Simulation summary

[HSE] InRuZr6Si (No. 174): unit cell volume (Z = 1) = 186.7 Å³
[GGA-PBEsol] Ga2In2Te3S (No. 65): cell volume = 866.1 Å³, number of formula units Z = 4
[r2SCANh] Sn12Ti3TeO32 (No. 69): unit cell volume = 2264 Å³, number of atoms in the cell = 192
[r²SCAN] BaO3 (No. 41): volume of the conventional unit cell = 268.2 Å³, number of formula units Z = 4, volume per atom = 16.76 Å³
[LDA] Ge9Si (No. 160): unit cell volume (hexagonal axes) = 647.4 Å³, number of formula units Z = 3
[GGA-PBE] Ni2Co15Ca2 (No. 166): conventional cell volume (hexagonal axes, 57 atoms) = 731.9 Å³
[HSE] In2K2IBr5 (No. 1): conventional cell volume = 388.9 Å³, number of formula units Z = 1
[r²SCAN] In3Pt4Y2 (No. 164): unit cell volume (Z = 1) = 184.6 Å³
[HSE] Bi2Ba2O2Te2S (No. 12): cell volume = 512.4 Å³, number of formula units Z = 2, volume per atom = 28.47 Å³
[r²SCAN] TaMo (P4/nmm): unit cell volume = 133.4 Å³, number of formula units Z = 4
[r²SCAN] MoO3 (No. 15): unit cell volume (Z = 16) = 953.0 Å³
[rVV10] C7H3ClN2O2 (No. 2): conventional cell volume = 362.3 Å³, number of formula units Z = 2
[r2SCAN+rVV10] ordered MgTe0.75S0.25 (No. 215): unit cell volume (8 atoms) = 242.5 Å³, volume per atom = 30.31 Å³
[EAM (force field)] AlCuMg (No. 63): conventional cell volume (12 atoms) = 208.9 Å³
[r²SCAN] YRbSe2 (No. 166): unit cell volume (hexagonal axes, Z = 3) = 368.5 Å³, volume per atom = 30.71 Å³
[HSE] In2S3 (Cc): unit cell volume (20 atoms) = 547.8 Å³